With PBEsol, we obtain for chalcopyrite ZnSnSb2 (-3% uniaxial strain along [110]) a lowest Γ-point phonon frequency excluding acoustic modes (imaginary reported as negative) of 41.63 cm-1.